Formula & Space group & Functional & Reflectance (450 nm) [%] & Reflectance (550 nm) [%] & Reflectance (633 nm) [%] & Reflectance (650 nm) [%] \\
\hline
CoNiRhPt & I-4m2 & r2SCAN & 67 & 69 & 72 & 71 \\
intermetallic Sr3Cu2Al7 & R-3m & r2SCAN & 57 & 61 & 62 & 61 \\
intermetallic Sc2TiZn & P4/mmm & r2SCAN & 44 & 49 & 51 & 51 \\
intermetallic MgIr2Ga2 & P4/mbm & r2SCAN & 50 & 52 & 51 & 51 \\
intermetallic Sc2Pd3Au2 & C2/m & r2SCAN & 46 & 46 & 47 & 47 \\
intermetallic Hf3Pd2Al7 & R-3m & r2SCAN & 53 & 55 & 55 & 55 \\
MoPt5 & Cmmm & r2SCAN & 68 & 69 & 71 & 71 \\
intermetallic Th5Pb4 & P63/mcm & r2SCAN & 50 & 56 & 54 & 55 \\
Y5P4O & I4 & r2SCAN & 31 & 32 & 31 & 30 \\
barium zinc germanide BaZn3Ge2 & C2/m & r2SCAN & 57 & 56 & 53 & 53 \\
intermetallic Th2CoNi & P21/m & r2SCAN & 58 & 61 & 61 & 62 \\
intermetallic Mg2Rh4Ga3 & C2/m & r2SCAN & 48 & 52 & 51 & 51 \\
NbPSe & Immm & r2SCAN & 51 & 47 & 45 & 44 \\
Ba2Pt6GaP & R-3m & r2SCAN & 49 & 51 & 48 & 48 \\
intermetallic YAu2Sn & P63/mmc & r2SCAN & 51 & 50 & 54 & 51 \\
niobium iridium boride Nb2IrB2 & Immm & r2SCAN & 52 & 55 & 57 & 57 \\
intermetallic Ba5InGa5 & P-6m2 & r2SCAN & 48 & 47 & 52 & 52 \\
titanium indium bismuth nitride Ti4InBiN2 & P-6m2 & r2SCAN & 51 & 51 & 57 & 58 \\
intermetallic BaRuAl3 & Pm-3m & r2SCAN & 46 & 42 & 38 & 38 \\
intermetallic Y2MgAl2 & Cmmm & r2SCAN & 46 & 55 & 63 & 63 \\
SbAs2 & C2/m & r2SCAN+rVV10 & 60 & 57 & 57 & 58 \\
intermetallic LaNi5Ga2 & Immm & r2SCAN & 54 & 59 & 65 & 65 \\
lutetium nickel osmium silicide LuNiOsSi2 & I-4m2 & r2SCAN & 39 & 55 & 58 & 59 \\
La2Ir2Sn & Immm & r2SCAN & 46 & 45 & 48 & 51 \\